Calculated properties

HSE06+D3 gives C6H16Al2Cl4N2 [P-1] a cell volume V of 343.1 Å³ and a number of formula units Z of 1.